Calculated properties

With r2SCAN, we obtain for CaPbSe2 (P4/mmm, no. 123) (on the lattice of SrPbSe2) a lowest optical phonon frequency at Γ (imaginary shown as negative) of 20.79 cm⁻¹.